Formula & Space group & Method & Result \\
\hline
NaInTe2 & I4/mcm & GGA-PBEsol & cell volume V 481.2 Å³; number of formula units Z 4; volume per atom 30.07 Å³ \\
Ca5Pt3 & I4/mcm & r²SCAN & cell volume (32 atoms) 774.7 Å³ \\
α-SnS & Pnma & rev-vdW-DF2 & volume of the unit cell (Z = 4) 197.2 Å³; volume per atom 24.65 Å³ \\
YSc$_{2}$N$_{3}$ & C2/m & SevenNet-l3i5 (machine-learned potential) & unit-cell volume 151.4 Å³; number of atoms in the cell 12 \\
TaMoN & P4/nmm & TPSS & unit cell volume (6 atoms) 74.62 Å³ \\
ordered Si$_{0.75}$Ge$_{0.25}$O$_{2}$ & Cc & rigid-ion Morse (force field) & unit cell volume 586.7 Å³; number of atoms in the cell 48; volume per atom 12.22 Å³ \\
Ru$_{2}$CoNi$_{2}$Al$_{5}$ & P4/mmm & r²SCAN & conventional cell volume 123.5 Å³; number of atoms in the cell 10 \\
Sc2Se3 & C2/c & r²SCAN & cell volume (20 atoms) 483.8 Å³ \\